First-principles data

r2SCAN+rVV10 run on EuIn31As31S (space group R3m) finished: unit cell volume (hexagonal axes, 192 atoms) = 5436 Å³
PET-OMAD-S (machine-learned potential) run on ScGaO3 (space group R3c) finished: unit cell volume (hexagonal axes) = 317.7 Å³, number of formula units Z = 6, volume per atom = 10.59 Å³
r2SCAN+rVV10 run on CuWNO6 (space group P21/c) finished: volume of the conventional unit cell (72 atoms) = 811.4 Å³
DFT (r2SCAN) run on BaSr5ZrO8 (space group Immm) finished: conventional cell volume = 541.9 Å³, number of atoms in the cell = 30
DFT (r2SCAN) run on monoclinic NiCo2Se4 finished: unit cell volume = 233.7 Å³, number of atoms in the cell = 14
DFT (PBE) run on AuCu3-type MgPd3 finished: conventional cell volume (Z = 1) = 62.49 Å³
HSE12s run on HfMoSi4C6 (space group Pmm2) finished: volume of the conventional unit cell = 137.6 Å³, number of formula units Z = 1
PET-MAD-S 1.6 (machine-learned potential) run on In2Ga2S2TeSe (space group Pm) (remark: doubtful: it relaxed to a cell whose proportions differ from the given one's by over 8%) finished: volume of the unit cell = 215.5 Å³, number of formula units Z = 1
DFT (r2SCAN) run on Mn2AgSnS4 (space group I-4) finished: cell volume (16 atoms) = 375.3 Å³, volume per atom = 23.46 Å³
DFT (PBEsol) run on lanthanum aluminate (LaAlO3) (space group Imma) finished: conventional cell volume (20 atoms) = 215.9 Å³
PET-OMat-S (machine-learned potential) run on Na2TlBiI6 (space group R3) finished: cell volume (hexagonal axes, 30 atoms) = 1317 Å³
r2SCAN+D3(BJ) run on Ca3Sb2S4Te2 (space group R-3m) finished: unit cell volume (hexagonal axes, 33 atoms) = 862.1 Å³
DFT (r2SCAN) run on LiCaP (space group P-6m2) finished: volume of the conventional unit cell (3 atoms) = 59.73 Å³
rVV10 run on boron phosphide (BP) (space group R-3m) finished: cell volume (hexagonal axes) = 144.2 Å³, number of formula units Z = 6
SOGGA run on Cu2Te2S (space group C2/m) finished: unit cell volume (20 atoms) = 430.8 Å³
DFT (PBEsol) run on Pd6In5Sn3 (space group Cm) finished: cell volume (Z = 2) = 576.4 Å³
PBE+D3(BJ) run on WSSe (space group R3m) finished: unit cell volume (hexagonal axes, Z = 3) = 166.2 Å³, volume per atom = 18.46 Å³
DFT (r2SCAN) run on LaSiAs3 (space group Pbca) finished: unit cell volume = 952.4 Å³, number of atoms in the cell = 40, volume per atom = 23.81 Å³
r2SCAN+U+rVV10 run on Fe4Ge(BO3)4(SO4)2 (space group P-3) finished: volume of the unit cell (Z = 1) = 306.3 Å³
DFT (r2SCAN) run on BaRu2O6 (space group P63/mcm) finished: cell volume V = 268.0 Å³, number of formula units Z = 2, volume per atom = 14.89 Å³
DFT (r2SCAN) run on CsScF4 (space group Pmmn) finished: conventional cell volume = 427.4 Å³, number of atoms in the cell = 24
DFT (r2SCAN) run on In2Ga3P3Te3 (space group Pmm2) finished: cell volume V = 296.2 Å³, number of atoms in the cell = 11
SevenNet-l3i5 (machine-learned potential) run on Zn5Se4Te (space group P3m1) finished: cell volume V = 498.0 Å³, number of atoms in the cell = 20
PET-OMat-S (machine-learned potential) run on C54 titanium disilicide (space group Fddd) finished: unit cell volume = 339.4 Å³, number of formula units Z = 8